- Zn$_4$AgPd (C2/m, #12): r2SCAN cell volume V (12 atoms) 173.6 Å³
- silicon dioxide (Ama2, #40): PBEsol unit cell volume (24 atoms) 372.5 Å³, volume per atom 15.52 Å³
- IrTcCaSi$_2$ (I$\bar{4}$m2, #119): r2SCAN unit cell volume (Z = 2) 171.3 Å³, volume per atom 17.13 Å³
- Ti$_4$C$_3$N (P4/mmm, #123): PET-MAD-S 1.6 (machine-learned potential) volume of the conventional unit cell 80.46 Å³, number of atoms in the cell 8
- dirubidium carbonate (P2$_1$/c, #14): BEEF-vdW unit cell volume 465.4 Å³, number of formula units Z 4, volume per atom 19.39 Å³
- Sn3SSeTe (P3m1): r2SCAN+rVV10 volume of the unit cell (6 atoms) 165.9 Å³
- Zn$_3$CdMgTe$_5$ (Imm2, #44): r2SCAN volume of the conventional unit cell 617.0 Å³, number of formula units Z 2, volume per atom 30.85 Å³
- α-beryllium dibromide: PBE+D3(BJ) unit cell volume 315.5 Å³, number of atoms in the cell 12, volume per atom 26.29 Å³
- Zn$_4$Se$_3$S (P$\bar{4}$3m, #215): r2SCAN unit-cell volume (8 atoms) 175.4 Å³, volume per atom 21.92 Å³
- CsUF4 (Pnma): r2SCAN unit-cell volume (Z = 4) 432.2 Å³, volume per atom 18.01 Å³
- rock-salt sodium bromide (Fm$\bar{3}$m, #225): r2SCAN+rVV10 cell volume V 205.1 Å³, number of atoms in the cell 8
- barium orthoborate (C2/m, #12): r2SCAN cell volume V (22 atoms) 345.4 Å³
- Cd2ZnSeTe2 (Cmc21): r2SCAN+D3(BJ)-ATM cell volume 724.2 Å³, number of formula units Z 4
- Au$_2$PtBa$_3$As$_3$ (R32, #155): PBEsol unit-cell volume (hexagonal axes) 707.7 Å³, number of formula units Z 3, volume per atom 26.21 Å³
- TiPbBr$_6$ (P312, #149): vdW-DF-C09 unit cell volume (Z = 1) 250.1 Å³, volume per atom 31.26 Å³
- GaNi$_7$O$_{12}$ (R3, #146): r2SCAN unit cell volume (hexagonal axes) 542.4 Å³, number of formula units Z 3, volume per atom 9.040 Å³
- C$_4$H$_6$Cl$_{10}$Sn$_4$ (P$\bar{1}$, #2): PET-MAD-S 1.6+D3(BJ) (machine-learned potential) cell volume (24 atoms) 496.3 Å³
- CdAg$_{12}$Ca$_5$Te$_{12}$ (P$\bar{1}$, #2): HSEsol unit-cell volume (30 atoms) 790.2 Å³
- Ti$_6$Mg$_6$BaLi$_2$O$_{20}$ (R$\bar{3}$, #148): r2SCAN+U unit cell volume (hexagonal axes) 1138 Å³, number of formula units Z 3, volume per atom 10.84 Å³
- Ti2Mn2RhIrGe2 (P-4m2): r2SCAN volume of the conventional unit cell (Z = 1) 105.6 Å³
- Ag$_4$MgY (C2/m, #12): r2SCAN cell volume V (Z = 2) 235.9 Å³
- AcGaCs$_2$I$_6$ (C2/m, #12): r2SCAN+rVV10 unit cell volume (20 atoms) 983.2 Å³, volume per atom 49.16 Å³
- Au$_2$Pd$_2$Pt$_3$Ni (Fmm2, #42): EAM (force field) unit cell volume (32 atoms) 477.9 Å³
- Ge$_7$Sn (P3m1, #156): PBEsol unit-cell volume (16 atoms) 389.4 Å³
- Sn$_5$GaMg$_4$ (P4/mmm, #123): r2SCAN+rVV10 cell volume 231.1 Å³, number of formula units Z 1
- AlCu$_2$Ir (I4/mmm, #139): LDA unit cell volume (8 atoms) 99.07 Å³
- WNb$_2$Se$_4$Br$_2$ (Cm, #8): r2SCAN+rVV10 cell volume V 393.5 Å³, number of atoms in the cell 18
- CoPtZrSi2 (F222): PET-OMat-S (machine-learned potential) unit cell volume 890.0 Å³, number of formula units Z 12
- IrSeF (P3m1, #156): HSE06+D3 volume of the conventional unit cell (Z = 1) 51.14 Å³, volume per atom 17.05 Å³
- ZrOSe (P213): r2SCAN volume of the conventional unit cell (Z = 4) 199.8 Å³
- D022 vanadium trialuminide (I4/mmm, #139): r2SCAN unit-cell volume (Z = 2) 115.5 Å³, volume per atom 14.44 Å³
- TiRh7 (Fm-3m): HSE06 unit cell volume 435.3 Å³, number of atoms in the cell 32